DFT results

crystal, space group, functional, remark, result
ordered Si0.5Ge0.5, R-3m, LAK, -, unit-cell volume (hexagonal axes) 264.6 Å³; number of atoms in the cell 12; volume per atom 22.05 Å³
CuScF2Cl2, P4mm, PBE+D3(BJ), doubtful, unit-cell volume 99.43 Å³; number of formula units Z 1
ZrTiSiGe, P21/m, DFT (PBEsol), -, unit-cell volume 131.6 Å³; number of atoms in the cell 8
F6HPd, C2/c, r2SCAN meta-GGA, -, unit-cell volume (32 atoms) 381.8 Å³; volume per atom 11.93 Å³